Computed values

β-FeB by r²SCAN -> unit cell volume (Z = 4) 65.04 Å³
ordered Ga0.5Al0.5BAs2 in Imm2 by HSE -> unit cell volume (32 atoms) 582.5 Å³
CuAl2-type Fe2B by HSEsol -> unit cell volume 109.9 Å³, number of formula units Z 4
CsRbIn2Te4 in I-4 by HSE06+D3 -> unit cell volume 628.0 Å³, number of formula units Z 2
chromium carbide (Cr7C3) in Pnma by r2SCAN0 -> unit cell volume 456.4 Å³, number of formula units Z 4
orthorhombic PdSi by LDA -> unit cell volume (8 atoms) 114.7 Å³, volume per atom 14.34 Å³
wurtzite InSb by PET-MAD-S 1.6 (machine-learned potential) -> unit cell volume (4 atoms) 139.8 Å³, volume per atom 34.95 Å³
barium zinc silicide (BaZn2Si) in R3m by r²SCAN -> unit cell volume (hexagonal axes, Z = 3) 286.4 Å³
yttrium gallium indium nitride (YGa2InN4) in P2/m by GGA-PBEsol -> unit cell volume 91.25 Å³, number of formula units Z 1
Ga5N4Sb in Cm by MACE-MPA-0 (machine-learned potential) -> unit cell volume 285.5 Å³, number of formula units Z 2
Hf-Sn-Bi compound Hf6SnBi2 in P-62m by r2SCAN+SOC -> unit cell volume (9 atoms) 204.5 Å³, volume per atom 22.72 Å³
La6Ge3N2 in I4/mmm by r²SCAN -> unit cell volume (22 atoms) 599.9 Å³
thallium tungsten oxide (Tl6WO12) in R-3 by r²SCAN -> unit cell volume (hexagonal axes) 780.6 Å³, number of formula units Z 3, volume per atom 13.70 Å³
Rb2Si3Te5 in C2/m by r²SCAN -> unit cell volume 704.0 Å³, number of formula units Z 2
Ti2TaSn in P42/mmc by SevenNet-l3i5 (machine-learned potential) -> unit cell volume (Z = 2) 146.9 Å³
NaPrTiO4 in Pmc21 by r²SCAN -> unit cell volume 177.8 Å³, number of atoms in the cell 14
In2SeS in P3m1 by PET-OMat-S+D3(BJ) (machine-learned potential) -> unit cell volume 221.5 Å³, number of formula units Z 2, volume per atom 27.68 Å³
LiGeP in R3m by B3PW91 -> unit cell volume (hexagonal axes) 171.6 Å³, number of formula units Z 3
Ru-Pt-Ag compound Ru3Pt2Ag in Cm by PET-OMat-S (machine-learned potential) -> unit cell volume (12 atoms) 179.7 Å³
potassium iridium sulfide (KIrS2) in R-3m by MACE-MPA-0 (machine-learned potential) -> unit cell volume (hexagonal axes) 293.6 Å³, number of atoms in the cell 12
Er2Ti2O7 in Fd-3m by r2SCAN+rVV10 -> unit cell volume (88 atoms) 1002 Å³
Ca2AsI in R-3m by r2SCAN+rVV10 -> unit cell volume (hexagonal axes) 365.0 Å³, number of formula units Z 3
K2CuRhCl6 in R-3 by rev-vdW-DF2 -> unit cell volume (hexagonal axes, Z = 3) 668.7 Å³
BaZrB2O6 in R-3c by r²SCAN -> unit cell volume (hexagonal axes) 789.0 Å³, number of atoms in the cell 60
holmium cobalt germanide (HoCoGe) in Pnma by r²SCAN -> unit cell volume 208.1 Å³, number of formula units Z 4
green phase CuTm2BaO5 by r2SCAN+U -> unit cell volume (Z = 4) 473.8 Å³
barium copper tin selenide (BaCu2SnSe4) in Ama2 by PET-OMAD-S (machine-learned potential) -> unit cell volume 823.5 Å³, number of atoms in the cell 32
palmierite-type Nb2Ba3O8 in R-3m by r2SCAN+D3(BJ)-ATM -> unit cell volume (hexagonal axes, Z = 3) 673.0 Å³, volume per atom 17.26 Å³
tantalum tungsten titanium carbide (TaWTi2C4) in R3m by GGA-PBEsol -> unit cell volume (hexagonal axes, Z = 3) 245.9 Å³
cesium rubidium gold iodide (Cs3Rb3Au4I2) in C2/m by r2SCAN+D3(BJ)-ATM+SOC -> unit cell volume 1131 Å³, number of formula units Z 2
AuCuZn4 in C2/m by PET-OMat-S (machine-learned potential) -> unit cell volume 176.3 Å³, number of formula units Z 2
ordered AuSI0.75Br0.25 in P1 by r2SCAN+D3(BJ) -> unit cell volume 330.5 Å³, number of atoms in the cell 12